monoclinic Ba₆Te₅Se (C2/m) was studied in r2SCAN+rVV10, where its 11 component of the elastic stiffness tensor in Voigt notation equals 57.9 GPa, its 12 component of the elastic stiffness tensor in Voigt notation equals 17.4 GPa, its 13 component of the elastic stiffness tensor in Voigt notation equals 25.2 GPa, its 22 component of the elastic stiffness tensor in Voigt notation equals 57.8 GPa, its 23 component of the elastic stiffness tensor in Voigt notation equals 25.1 GPa and its 33 component of the elastic stiffness tensor in Voigt notation equals 50.1 GPa.
YMgNi (C2/m) was studied in r²SCAN, where its 44 component of the elastic stiffness tensor in Voigt notation equals 45.0 GPa, its 55 component of the elastic stiffness tensor in Voigt notation equals 35.1 GPa, its 66 component of the elastic stiffness tensor in Voigt notation equals 35.4 GPa, its 15 component of the elastic stiffness tensor in Voigt notation equals -0.8 GPa, its 25 component of the elastic stiffness tensor in Voigt notation equals -2.4 GPa and its 35 component of the elastic stiffness tensor in Voigt notation equals 2.4 GPa.
triclinic Au₂Se₆As₂F₁₂ (P1̄) was studied in r2SCAN+rVV10, where its 45 component of the elastic stiffness tensor in Voigt notation equals -5.9 GPa, its 46 component of the elastic stiffness tensor in Voigt notation equals 1.0 GPa and its 56 component of the elastic stiffness tensor in Voigt notation equals 3.0 GPa.
Within r2SCAN+rVV10, monoclinic C₁₀H₁₁N₃O₃ (Cc) is found to have a 11 component of the elastic stiffness tensor in Voigt notation of 15.6 GPa, a 12 component of the elastic stiffness tensor in Voigt notation of 10.7 GPa, a 13 component of the elastic stiffness tensor in Voigt notation of 5.8 GPa, a 22 component of the elastic stiffness tensor in Voigt notation of 52.4 GPa, a 23 component of the elastic stiffness tensor in Voigt notation of 14.0 GPa and a 33 component of the elastic stiffness tensor in Voigt notation of 30.7 GPa.
Within r²SCAN, trigonal Mg₄Sr₃Ba₂ (P3̄m1) is found to have a 11 component of the elastic stiffness tensor in Voigt notation of 34.4 GPa, a 12 component of the elastic stiffness tensor in Voigt notation of 11.9 GPa, a 13 component of the elastic stiffness tensor in Voigt notation of 6.1 GPa, a 33 component of the elastic stiffness tensor in Voigt notation of 32.7 GPa, a 44 component of the elastic stiffness tensor in Voigt notation of 6.1 GPa and a 14 component of the elastic stiffness tensor in Voigt notation of 4.8 GPa.
triclinic C₈H₁₆N₂O₁₂Se₂V₂ (P1̄) was studied in r2SCAN+rVV10, where its 24 component of the elastic stiffness tensor in Voigt notation equals 5.0 GPa, its 25 component of the elastic stiffness tensor in Voigt notation equals 0.4 GPa, its 26 component of the elastic stiffness tensor in Voigt notation equals 2.2 GPa, its 34 component of the elastic stiffness tensor in Voigt notation equals -1.0 GPa, its 35 component of the elastic stiffness tensor in Voigt notation equals 7.6 GPa and its 36 component of the elastic stiffness tensor in Voigt notation equals -0.5 GPa.
tetragonal ZnCu₃Pt₄ (I4/mmm) was studied in r²SCAN, where its 11 component of the elastic stiffness tensor in Voigt notation equals 291 GPa, its 12 component of the elastic stiffness tensor in Voigt notation equals 174 GPa, its 13 component of the elastic stiffness tensor in Voigt notation equals 187 GPa, its 33 component of the elastic stiffness tensor in Voigt notation equals 229 GPa, its 44 component of the elastic stiffness tensor in Voigt notation equals 98.7 GPa and its 66 component of the elastic stiffness tensor in Voigt notation equals 96.9 GPa.
Within r²SCAN, orthorhombic Na₂UO₉P₂ (Pna2₁) is found to have a 11 component of the elastic stiffness tensor in Voigt notation of 132 GPa, a 12 component of the elastic stiffness tensor in Voigt notation of 38.6 GPa, a 13 component of the elastic stiffness tensor in Voigt notation of 34.6 GPa, a 22 component of the elastic stiffness tensor in Voigt notation of 87.3 GPa, a 23 component of the elastic stiffness tensor in Voigt notation of 17.0 GPa and a 33 component of the elastic stiffness tensor in Voigt notation of 148 GPa.
Within r²SCAN, monoclinic GaGdGe₂O₇ (P2₁/c) is found to have a 44 component of the elastic stiffness tensor in Voigt notation of 65.8 GPa, a 55 component of the elastic stiffness tensor in Voigt notation of 60.3 GPa, a 66 component of the elastic stiffness tensor in Voigt notation of 59.1 GPa, a 15 component of the elastic stiffness tensor in Voigt notation of 16.1 GPa, a 25 component of the elastic stiffness tensor in Voigt notation of -0.8 GPa and a 35 component of the elastic stiffness tensor in Voigt notation of -33.7 GPa.
Within r²SCAN, CoNi2Cu2 (P-3m1) is found to have a 11 component of the elastic stiffness tensor in Voigt notation of 341 GPa, a 12 component of the elastic stiffness tensor in Voigt notation of 155 GPa, a 13 component of the elastic stiffness tensor in Voigt notation of 106 GPa, a 33 component of the elastic stiffness tensor in Voigt notation of 349 GPa, a 44 component of the elastic stiffness tensor in Voigt notation of 58.0 GPa and a 14 component of the elastic stiffness tensor in Voigt notation of -19.8 GPa.
Within r²SCAN, monoclinic AuBiOSe (P2₁) is found to have a 11 component of the elastic stiffness tensor in Voigt notation of 45.5 GPa, a 12 component of the elastic stiffness tensor in Voigt notation of 14.8 GPa, a 13 component of the elastic stiffness tensor in Voigt notation of 0.1 GPa, a 22 component of the elastic stiffness tensor in Voigt notation of 63.6 GPa, a 23 component of the elastic stiffness tensor in Voigt notation of 8.7 GPa and a 33 component of the elastic stiffness tensor in Voigt notation of 59.3 GPa.
sarcopside-type Ni₃P₂O₈ was studied in r2SCAN+U, where its 44 component of the elastic stiffness tensor in Voigt notation equals 75.1 GPa, its 55 component of the elastic stiffness tensor in Voigt notation equals 67.6 GPa, its 66 component of the elastic stiffness tensor in Voigt notation equals 58.8 GPa, its 15 component of the elastic stiffness tensor in Voigt notation equals -27.8 GPa, its 25 component of the elastic stiffness tensor in Voigt notation equals -16.6 GPa and its 35 component of the elastic stiffness tensor in Voigt notation equals -23.2 GPa.
Within r2SCAN+rVV10, triclinic K₃Os(SO₂)(CN)₄·H₂O (P1̄) is found to have a 24 component of the elastic stiffness tensor in Voigt notation of 2.3 GPa, a 25 component of the elastic stiffness tensor in Voigt notation of 2.6 GPa, a 26 component of the elastic stiffness tensor in Voigt notation of -2.7 GPa, a 34 component of the elastic stiffness tensor in Voigt notation of 3.5 GPa, a 35 component of the elastic stiffness tensor in Voigt notation of -2.0 GPa and a 36 component of the elastic stiffness tensor in Voigt notation of -0.8 GPa.
Within r²SCAN, triclinic InMg₂ (P1̄) is found to have a 24 component of the elastic stiffness tensor in Voigt notation of 1.1 GPa, a 25 component of the elastic stiffness tensor in Voigt notation of 0.4 GPa, a 26 component of the elastic stiffness tensor in Voigt notation of -0.4 GPa, a 34 component of the elastic stiffness tensor in Voigt notation of 0.0 GPa, a 35 component of the elastic stiffness tensor in Voigt notation of 0.2 GPa and a 36 component of the elastic stiffness tensor in Voigt notation of 0.2 GPa.
orthorhombic Sr₂BaS₃ (Immm) was studied in r2SCAN+rVV10, where its 11 component of the elastic stiffness tensor in Voigt notation equals 91.0 GPa, its 12 component of the elastic stiffness tensor in Voigt notation equals 17.9 GPa, its 13 component of the elastic stiffness tensor in Voigt notation equals 44.1 GPa, its 22 component of the elastic stiffness tensor in Voigt notation equals 117 GPa, its 23 component of the elastic stiffness tensor in Voigt notation equals 18.3 GPa and its 33 component of the elastic stiffness tensor in Voigt notation equals 92.6 GPa.
Within r2SCAN+rVV10, monoclinic AuBi₂Se₂ (P2₁/m) is found to have a 11 component of the elastic stiffness tensor in Voigt notation of 112 GPa, a 12 component of the elastic stiffness tensor in Voigt notation of 25.2 GPa, a 13 component of the elastic stiffness tensor in Voigt notation of 26.0 GPa, a 22 component of the elastic stiffness tensor in Voigt notation of 60.1 GPa, a 23 component of the elastic stiffness tensor in Voigt notation of 26.0 GPa and a 33 component of the elastic stiffness tensor in Voigt notation of 48.0 GPa.
Within r2SCAN+rVV10, triclinic C₁₅H₁₁NO (P1̄) is found to have a 11 component of the elastic stiffness tensor in Voigt notation of 17.6 GPa, a 12 component of the elastic stiffness tensor in Voigt notation of 6.3 GPa, a 13 component of the elastic stiffness tensor in Voigt notation of 9.0 GPa, a 22 component of the elastic stiffness tensor in Voigt notation of 37.0 GPa, a 23 component of the elastic stiffness tensor in Voigt notation of 6.0 GPa and a 33 component of the elastic stiffness tensor in Voigt notation of 26.7 GPa.
Within r²SCAN, tetragonal CuRh₄Sc₅ (P4/mmm) is found to have a 11 component of the elastic stiffness tensor in Voigt notation of 236 GPa, a 12 component of the elastic stiffness tensor in Voigt notation of 81.6 GPa, a 13 component of the elastic stiffness tensor in Voigt notation of 93.1 GPa, a 33 component of the elastic stiffness tensor in Voigt notation of 215 GPa, a 44 component of the elastic stiffness tensor in Voigt notation of 56.2 GPa and a 66 component of the elastic stiffness tensor in Voigt notation of 52.3 GPa.
Within r2SCAN+U, monoclinic HfMnCa₂O₆ (P2₁/c) is found to have a 46 component of the elastic stiffness tensor in Voigt notation of 4.5 GPa.
Within r²SCAN, monoclinic Au₃AgLa₄ (Pm) is found to have a 44 component of the elastic stiffness tensor in Voigt notation of 22.8 GPa, a 55 component of the elastic stiffness tensor in Voigt notation of 12.2 GPa, a 66 component of the elastic stiffness tensor in Voigt notation of 24.0 GPa, a 15 component of the elastic stiffness tensor in Voigt notation of -0.1 GPa, a 25 component of the elastic stiffness tensor in Voigt notation of 0.4 GPa and a 35 component of the elastic stiffness tensor in Voigt notation of -0.6 GPa.
Within r2SCAN+rVV10, triclinic C₁₁H₁₀N₂O₄ (P1̄) is found to have a 24 component of the elastic stiffness tensor in Voigt notation of 3.9 GPa, a 25 component of the elastic stiffness tensor in Voigt notation of -1.4 GPa, a 26 component of the elastic stiffness tensor in Voigt notation of -11.2 GPa, a 34 component of the elastic stiffness tensor in Voigt notation of 2.0 GPa, a 35 component of the elastic stiffness tensor in Voigt notation of 2.5 GPa and a 36 component of the elastic stiffness tensor in Voigt notation of 2.6 GPa.
Within r²SCAN, orthorhombic Ag₅RuLa₆ (Cmmm) is found to have a 44 component of the elastic stiffness tensor in Voigt notation of 10.5 GPa, a 55 component of the elastic stiffness tensor in Voigt notation of 12.3 GPa and a 66 component of the elastic stiffness tensor in Voigt notation of 10.6 GPa.
SrCa3Te4 (Cmmm) was studied in r2SCAN+rVV10, where its 44 component of the elastic stiffness tensor in Voigt notation equals 19.3 GPa, its 55 component of the elastic stiffness tensor in Voigt notation equals 40.4 GPa and its 66 component of the elastic stiffness tensor in Voigt notation equals 19.4 GPa.
Within r²SCAN, tetragonal Ir₅Nb₄Zr (P4/mmm) is found to have a 11 component of the elastic stiffness tensor in Voigt notation of 393 GPa, a 12 component of the elastic stiffness tensor in Voigt notation of 162 GPa, a 13 component of the elastic stiffness tensor in Voigt notation of 197 GPa, a 33 component of the elastic stiffness tensor in Voigt notation of 440 GPa, a 44 component of the elastic stiffness tensor in Voigt notation of 113 GPa and a 66 component of the elastic stiffness tensor in Voigt notation of 50.8 GPa.